First-principles data

Compound & Symmetry & Theory & Result \\
\hline
hexagonal RuAl (ruthenium monoaluminide) & P$\bar{6}$m2, hexagonal & SevenNet-l3i5 (machine-learned potential) & volume of the conventional unit cell 28.58 Å³; number of formula units Z 1 \\
NbMoMn3P5 & P3m1 & r2SCAN+rVV10 & volume of the conventional unit cell 141.4 Å³; number of atoms in the cell 10; volume per atom 14.14 Å³ \\
monoclinic Sc$_2$GaIn$_3$N$_6$ & C2/m, monoclinic & PBEsol & volume of the conventional unit cell 279.0 Å³; number of formula units Z 2; volume per atom 11.62 Å³ \\
PbTeI6 & P-31c & r2SCAN & volume of the conventional unit cell 735.5 Å³; number of formula units Z 2; volume per atom 45.97 Å³ \\
KGaHg2 & F-43m & WC & volume of the conventional unit cell 395.9 Å³; number of atoms in the cell 16 \\
tetragonal CrRh & P4/mmm, tetragonal & HSE12 & volume of the conventional unit cell (2 atoms) 24.67 Å³ \\
Heusler Pd$_2$ZrSn & - & RPBE & volume of the conventional unit cell 299.0 Å³; number of formula units Z 4 \\
Cu2ZnGeTe4 & Fmm2 & PBEsol & volume of the conventional unit cell 852.8 Å³; number of atoms in the cell 32 \\
hcp elemental rhodium & P6$_3$/mmc, hexagonal & rev-vdW-DF2 & volume of the conventional unit cell (2 atoms) 27.68 Å³ \\
monoclinic Ni$_3$Ag$_3$Sn$_2$ & Pm, monoclinic & PET-OMat-S (machine-learned potential) & volume of the conventional unit cell (8 atoms) 142.4 Å³; volume per atom 17.80 Å³ \\
ThZr2N4 & Cmcm & HSE06 & volume of the conventional unit cell 375.8 Å³; number of formula units Z 4; volume per atom 13.42 Å³ \\
orthorhombic La$_2$CuSi & Pmmm, orthorhombic & MS-B86bl & volume of the conventional unit cell (4 atoms) 98.82 Å³; volume per atom 24.70 Å³ \\
triclinic AuCuInGaTe$_2$Se$_2$ & P1, triclinic & HSE06 & volume of the conventional unit cell 219.3 Å³; number of formula units Z 1 \\
tetragonal Co$_5$AlCu & I4mm, tetragonal & PBEsol & volume of the conventional unit cell 152.2 Å³; number of formula units Z 2 \\
monoclinic HfTi$_3$O$_8$ & Pm, monoclinic & r2SCAN & volume of the conventional unit cell 210.0 Å³; number of formula units Z 1 \\
ThOTe & P4/nmm & r2SCAN & volume of the conventional unit cell (Z = 2) 146.4 Å³ \\
In3B3PSb5 & Pmm2 & PET-MAD-S 1.6 (machine-learned potential) & volume of the conventional unit cell (12 atoms) 260.1 Å³ \\
trigonal Pb$_3$SeTe$_2$ & P$\bar{3}$m1, trigonal & vdW-DF3-opt2 & volume of the conventional unit cell 195.5 Å³; number of atoms in the cell 6 \\
hexagonal MnBi (manganese bismuthide) & P6$_3$/mmc, hexagonal & SevenNet-0 (machine-learned potential) & volume of the conventional unit cell 92.75 Å³; number of atoms in the cell 4 \\
monoclinic TaNF & C2/m, monoclinic & r2SCAN & volume of the conventional unit cell (48 atoms) 653.8 Å³ \\
Ag3NbSe4 & P-43m & r2SCAN & volume of the conventional unit cell 238.7 Å³; number of formula units Z 1; volume per atom 29.84 Å³ \\
B1 lithium chloride & - & r2SCAN+D3(BJ) & volume of the conventional unit cell (8 atoms) 129.3 Å³; volume per atom 16.16 Å³ \\
orthorhombic Fe$_2$PtNi & Cmmm, orthorhombic & MACE-MPA-0 (machine-learned potential) & volume of the conventional unit cell 103.3 Å³; number of formula units Z 2 \\
trigonal CsAgCu$_2$Se$_2$ & P$\bar{3}$1m, trigonal & PBE & volume of the conventional unit cell (18 atoms) 593.8 Å³ \\
monoclinic Pb$_2$MoO$_5$ (lead oxymolybdate) & C2/m, monoclinic & r2SCAN & volume of the conventional unit cell 559.6 Å³; number of formula units Z 4; volume per atom 17.49 Å³ \\
rhombohedral GeBi$_2$P$_2$I$_2$ & R$\bar{3}$m, rhombohedral & vdW-DF-cx & volume of the conventional unit cell (hexagonal axes, 21 atoms) 599.2 Å³ \\
hexagonal Y$_3$IrIn$_5$ & P$\bar{6}$2m, hexagonal & r2SCAN & volume of the conventional unit cell 216.3 Å³; number of atoms in the cell 9 \\
tetragonal HfPdCuSi$_2$ & I$\bar{4}$m2, tetragonal & PBEsol & volume of the conventional unit cell 146.1 Å³; number of atoms in the cell 10; volume per atom 14.61 Å³ \\
orthorhombic Ag$_7$SeS$_2$F$_2$ & Imm2, orthorhombic & r2SCAN & volume of the conventional unit cell (24 atoms) 481.2 Å³ \\
tetragonal Ti$_4$TaC$_4$ & I4/m, tetragonal & r2SCAN & volume of the conventional unit cell (Z = 2) 205.9 Å³ \\
trigonal Li$_6$Mo$_2$Te$_3$Se$_4$ & P312, trigonal & r2SCAN+rVV10 & volume of the conventional unit cell 631.5 Å³; number of formula units Z 2; volume per atom 21.05 Å³ \\
trigonal Zn$_6$SSe$_2$Te$_3$ & P3m1, trigonal & r2SCAN & volume of the conventional unit cell (Z = 1) 301.1 Å³; volume per atom 25.09 Å³ \\